Computed values

* orthorhombic Ge2 Pt1 Tb1 in Immm: DFT (r2SCAN) volume of the conventional unit cell 618.9 Å³, number of atoms in the cell 32, volume per atom 19.34 Å³
* rhombohedral F6 Nb1 Zn1 in R-3: DFT-PBEsol unit cell volume (hexagonal axes, 24 atoms) 334.5 Å³
* hexagonal Cd1 Cl1 H1 O1 in P63mc: DFT-PBEsol unit cell volume (Z = 2) 118.3 Å³
* monoclinic Cd1 S2 Sn1 in Cm: MACE-MPA-0+D3(BJ) (machine-learned potential) (remark: doubtful) unit cell volume (8 atoms) 174.7 Å³
* monoclinic In1 P1 S4 in Pc: r²SCAN+rVV10 cell volume 286.3 Å³, number of atoms in the cell 12
* orthorhombic Sb1 Sc4 Te3 in Pmm2: hybrid DFT (HSE06) unit cell volume 204.4 Å³, number of formula units Z 1
* LaPd2Ge2 in I4/mmm: DFT-PBEsol cell volume (Z = 2) 189.7 Å³, volume per atom 18.97 Å³
* Co3Ni5 in P4/mmm: PET-OMat-S (machine-learned potential) unit cell volume (8 atoms) 86.33 Å³
* cubic Nb1 Os1 Sb1 in F-43m: DFT (r2SCAN) conventional cell volume (Z = 4) 238.4 Å³
* monoclinic Cu16 Fe1 La7 O32 in C2: r²SCANh volume of the unit cell 1305 Å³, number of atoms in the cell 112, volume per atom 11.65 Å³
* tetragonal Ir5 Sc4 Y1 in P4/mmm: DFT-PBEsol cell volume 168.1 Å³, number of formula units Z 1
* PbSnSTe in R3m: PET-MAD-S 1.6 (machine-learned potential) unit cell volume (hexagonal axes) 356.2 Å³, number of formula units Z 3, volume per atom 29.68 Å³
* tetragonal S1 Se2 Te1 Zn4 in I-4: DFT-PBEsol unit-cell volume 364.9 Å³, number of formula units Z 2
* rhombohedral Bi1 Fe1 La1 O6 Sc1 in R3: DFT (r2SCAN) (remark: not the ground state) conventional cell volume (hexagonal axes) 388.0 Å³, number of formula units Z 3, volume per atom 12.93 Å³
* monoclinic As1 H1 O5 Te1 in P21/c: HSE06+D3 cell volume (32 atoms) 404.5 Å³
* monoclinic Ba2 O3 Zn1 in C2/c: hybrid DFT (HSE06) volume of the conventional unit cell 837.6 Å³, number of atoms in the cell 48
* rhombohedral Ag1 C1 Y2 in R-3m: DFT-PBEsol unit-cell volume (hexagonal axes, Z = 3) 244.2 Å³
* hexagonal Cu1 Ge1 Nd3 Se7 in P63: r²SCAN+rVV10 volume of the conventional unit cell (Z = 2) 587.8 Å³, volume per atom 24.49 Å³
* Ga2Al2N3As in Pm: hybrid DFT (HSE06) volume of the unit cell 105.9 Å³, number of atoms in the cell 8
* cubic Au1 Ni4 Sc1 in F-43m: DFT-PBEsol unit-cell volume 303.9 Å³, number of formula units Z 4, volume per atom 12.66 Å³
* orthorhombic Cd1 F4 Ni1 in Cmmm: DFT (r2SCAN) unit-cell volume 157.1 Å³, number of atoms in the cell 12, volume per atom 13.09 Å³
* tetragonal Li1 Rh2 Si2 in P4/mbm: PW91 conventional cell volume (10 atoms) 137.1 Å³
* V6PdPt in Pm-3: DFT (r2SCAN) unit cell volume 109.7 Å³, number of formula units Z 1, volume per atom 13.71 Å³
* Sc2H2ClBr3 in P3m1: rev-vdW-DF2 unit cell volume 149.2 Å³, number of atoms in the cell 8
* hexagonal Ni1 Sc6 Te2 in P-62m: r²SCAN+rVV10 unit-cell volume 192.8 Å³, number of atoms in the cell 9
* trigonal Au2 Tc1 Tl5 in P321: DFT (r2SCAN) cell volume 1899 Å³, number of formula units Z 9, volume per atom 26.37 Å³
* cubic Cu1 Mn1 Sb1 in F-43m: DFT (r2SCAN) volume of the conventional unit cell 225.5 Å³, number of atoms in the cell 12
* hexagonal Al8 Na2 Zn9 in P63/mmc: DFT (r2SCAN) unit cell volume 627.8 Å³, number of formula units Z 2
* beta-BeO: PET-MAD-S 1.6 (machine-learned potential) cell volume (Z = 4) 56.75 Å³
* orthorhombic O6 Sr1 W2 in Pnma: hybrid DFT (HSE06) unit cell volume (36 atoms) 474.5 Å³
* orthorhombic Ca3 Lu2 Rh6 Y1 in Cmmm: DFT (r2SCAN) conventional cell volume 464.6 Å³, number of atoms in the cell 24, volume per atom 19.36 Å³
* tetragonal Au1 Ga1 Zr2 in P4/mmm: DFT (r2SCAN) cell volume (4 atoms) 76.44 Å³